Calculations on Zr3VCo2 (Fmm2) with HSE (remark: doubtful: the cell and its end members may not have kept one structure) yield a ΔE$_{mix}$ vs. I4/mcm V$_2$Co and I4/mcm Zr$_2$Co of 106.3 meV per atom.

With GGA-PBEsol, we obtain for Ba$_2$CdS$_3$ (No. 164) a K$_0$ of 55 GPa.

With r²SCAN, we obtain for Cd$_3$Se$_4$TeZn$_2$ (No. 44) (remark: signs depend on the cell's orientation) a SHG tensor component d$_{32}$ of -36.0 pm/V, a SHG tensor component d$_{31}$ of 25.8 pm/V and a SHG tensor component d$_{33}$ of -5.43 pm/V.

Calculations on O$_3$SrZn$_2$ (No. 71) (calculated at 300 K) with r²SCAN yield a median mean free path of heat-carrying phonons of 15 nm, a median speed of heat-carrying phonons of 3.1 km/s and a median τ$_{ph}$ (heat carriers) of 4.9 ps.